Calculated properties

- Ni3VS4 (C2/m, no. 12): r2SCAN magnetic moment 0.99 μB per formula unit
- MoRuSi (Pnma, no. 62): r2SCAN magnetic moment 0.00 μB/formula unit
- Th2Ta5N9 (P4/mmm, no. 123): r2SCAN total magnetic moment per formula unit 0.00 μ_B
- TiCoCu2 (Pmmm, no. 47): WC magnetic moment 0.37 μB per formula unit
- YBiTe (P4/nmm, no. 129): r2SCAN net magnetic moment 0.00 μB per formula unit
- HgSn7Se14 (R-3, no. 148): r2SCAN+rVV10 magnetic moment 0.00 μB per formula unit
- CuScW2O8 (C2/c, no. 15): r2SCAN total spin moment per formula unit 0.00 μB
- RbAg4As2 (P63/mmc, no. 194): r2SCAN+rVV10 total spin moment per formula unit 0.00 μB
- Ag3CdIn4 (I4/mmm, no. 139): r2SCAN+rVV10 net magnetic moment 0.00 μB/formula unit
- Pd5Mn (Cmmm, no. 65): LDA M_tot 4.60 μB per formula unit
- Bi3ScS6 (P21/m, no. 11): r2SCAN+rVV10 net moment per formula unit 0.00 μB
- LiSi2N3 (Cmc21, no. 36): r2SCAN+rVV10 magnetic moment 0.00 μB/formula unit
- CsPd3Tl5 (P6/mmm): r2SCAN total magnetic moment per formula unit 0.00 μ_B
- MnNi7 (P-6m2, no. 187): HSE06 (remark: another spin order may be lower) total magnetic moment per formula unit 9.44 μ_B
- Be5In2S8 (P2/m, no. 10): r2SCAN magnetic moment 0.00 μB per formula unit
- U2ZrB2N3 (Cmmm, no. 65): r2SCAN net moment 0.00 μB/formula unit
- Fe2Zn (I41/amd, no. 141): r2SCAN magnetic moment 5.21 μB per formula unit
- K3MoF6 (Fm-3m): r2SCAN (remark: the magnetic order is undecided) magnetic moment 0.00 μB/formula unit
- In2HfO5 (P-1): r2SCAN total magnetic moment 0.00 μB/formula unit
- LiBiS2 (Fdd2): r2SCAN magnetic moment 0.00 μB/formula unit
- CoNi (R-3m): r2SCAN M_tot 2.46 μB per formula unit
- BaPdSi3 (I4mm, no. 107): PBE magnetic moment 0.00 μB per formula unit
- Ca2Sc2S5 (C2/m, no. 12): PBE total spin moment 0.00 μB per formula unit
- Fe9In2GeC3 (P-3m1, no. 164): PBEsol (remark: another spin order may be lower) total spin moment per formula unit 8.33 μB
- NiMn2F6 (R3, no. 146): r2SCAN+U net moment per formula unit 2.00 μB
- Ba8Co7O21 (Cc): r2SCAN+U (remark: the magnetic order is undecided) magnetic moment 0.00 μB/formula unit
- AmAu4 (I4/mmm, no. 139): r2SCAN magnetic moment 0.00 μB/formula unit
- Al4Si4C7 (P-3m1, no. 164): HSE06 total spin moment 0.00 μB per formula unit
- Zr3CoP2 (Pnma, no. 62): r2SCAN magnetic moment per formula unit 0.00 μB
- CsScMnI6 (P312, no. 149): LDA (remark: another spin order may be lower) M_tot 5.00 μB per formula unit
- farringtonite (magnesium phosphate): HSE06 net magnetic moment 0.00 μB per formula unit
- SnNbSe4 (P312): r2SCAN+rVV10 (remark: the magnetic order is undecided) total magnetic moment per formula unit 0.97 μ_B